Calculated properties

| Formula | Symmetry | Method | Remark | Result | experiment |
|---|---|---|---|---|---|
| LiRuF6 | R-3 | r²SCAN | - | phonon cut-off frequency ν_max 724 cm^-1; highest zone-centre LO frequency 721 cm^-1; centroid of the phonon DOS 317 cm^-1; equivalent Debye temperature for the first phonon frequency moment 609 K; largest phonon band gap 174 cm^-1; E_ZPE 59.0 meV per atom | - |
| Rb3Se2S | P-62m | r2SCAN+rVV10 | - | phonon cut-off frequency ν_max 476 cm^-1; centroid of the phonon DOS 104 cm^-1; equivalent Debye temperature for the first phonon frequency moment 199 K; largest phonon band gap 210 cm^-1; E_ZPE 19.3 meV per atom; cV(298 K) 0.325 J/g·K | - |
| CuNi3O4 | Cmmm | r2SCAN+U | - | phonon cut-off frequency ν_max 559 cm^-1; highest zone-centre LO frequency 558 cm^-1; centroid of the phonon DOS 314 cm^-1; equivalent Debye temperature for the first phonon frequency moment 602 K; largest phonon band gap 0 cm^-1; E_ZPE 58.3 meV per atom | - |
| Cd2SnSiAs4 | I-42m | r2SCAN+rVV10 | may be too low, without LO-TO splitting | phonon cut-off frequency ν_max 400 cm^-1 | - |
| rock-salt GdTe | - | r2SCAN+rVV10 | - | phonon cut-off frequency ν_max 155 cm^-1; centroid of the phonon DOS 101 cm^-1; equivalent Debye temperature for the first phonon frequency moment 194 K; largest phonon band gap 30 cm^-1; E_ZPE 18.8 meV per atom; cV(298 K) 0.171 J/g·K | - |
| YTiSi2O7 | C2 | r2SCAN+U | - | phonon cut-off frequency ν_max 1100 cm^-1; highest zone-centre LO frequency 1100 cm^-1; centroid of the phonon DOS 466 cm^-1; equivalent Debye temperature for the first phonon frequency moment 894 K; largest phonon band gap 145 cm^-1; E_ZPE 86.7 meV per atom | - |
| YBiTe3 | R3m | r2SCAN+rVV10 | - | phonon cut-off frequency ν_max 194 cm^-1; highest zone-centre LO frequency 194 cm^-1; centroid of the phonon DOS 98 cm^-1; equivalent Debye temperature for the first phonon frequency moment 188 K; largest phonon band gap 0 cm^-1; E_ZPE 18.2 meV per atom | - |
| Ag2ScAlO4 | P-3m1 | r²SCAN | - | phonon cut-off frequency ν_max 753 cm^-1; highest zone-centre LO frequency 753 cm^-1; centroid of the phonon DOS 342 cm^-1; equivalent Debye temperature for the first phonon frequency moment 657 K; largest phonon band gap 0 cm^-1; E_ZPE 63.7 meV per atom | - |
| Bi2Se3 | P-3m1 | r2SCAN+rVV10 | - | phonon cut-off frequency ν_max 184 cm^-1; centroid of the phonon DOS 103 cm^-1; equivalent Debye temperature for the first phonon frequency moment 197 K; largest phonon band gap 0 cm^-1; E_ZPE 19.1 meV per atom; cV(298 K) 0.186 J/g·K | Bi2Se3 (R-3m): Debye temperature = 182 K |
| K5Pr4Si4O16F | I-4 | r²SCAN | - | phonon cut-off frequency ν_max 992 cm^-1; highest zone-centre LO frequency 988 cm^-1; centroid of the phonon DOS 372 cm^-1; equivalent Debye temperature for the first phonon frequency moment 713 K; largest phonon band gap 282 cm^-1; E_ZPE 69.1 meV per atom | - |
| B2 CoGa | Pm-3m | r²SCAN | - | phonon cut-off frequency ν_max 288 cm^-1; centroid of the phonon DOS 194 cm^-1; equivalent Debye temperature for the first phonon frequency moment 373 K; largest phonon band gap 0 cm^-1; E_ZPE 36.1 meV per atom; cV(298 K) 0.359 J/g·K | - |
| Ti2(PO4)3 | R-3c | r²SCAN | may be too low, without LO-TO splitting | phonon cut-off frequency ν_max 1122 cm^-1 | - |
| MgCr5S8 | I-4m2 | r²SCAN | may be too low, without LO-TO splitting | phonon cut-off frequency ν_max 414 cm^-1 | - |
| Cu2SnTe3 | Imm2 | r2SCAN+rVV10 | may be too low, without LO-TO splitting | phonon cut-off frequency ν_max 192 cm^-1 | - |
| orthorhombic perovskite TbFeO3 | - | r2SCAN+U | - | phonon cut-off frequency ν_max 655 cm^-1; centroid of the phonon DOS 328 cm^-1; equivalent Debye temperature for the first phonon frequency moment 630 K; largest phonon band gap 39 cm^-1; E_ZPE 61.1 meV per atom; cV(298 K) 0.377 J/g·K | - |
| Sr2(NO3)(OH)3 | P-62m | r²SCAN | - | phonon cut-off frequency ν_max 3802 cm^-1; centroid of the phonon DOS 701 cm^-1; equivalent Debye temperature for the first phonon frequency moment 1345 K; largest phonon band gap 2332 cm^-1; E_ZPE 130.4 meV per atom; cV(298 K) 0.684 J/g·K | - |